- Ba2Bi (space group I4/mmm): r2SCAN+rVV10 unit cell volume (Z = 4) 532.0 Å³, volume per atom 44.33 Å³
- orthorhombic NbWCN (space group Pmma): DFT (r2SCAN) unit cell volume (8 atoms) 83.95 Å³
- tetragonal AgTmSe2 (space group P-42_1m): DFT (PBEsol) unit cell volume (8 atoms) 186.1 Å³
- monoclinic Zr4Se3S (space group C2): Hartree-Fock unit cell volume 330.5 Å³, number of atoms in the cell 16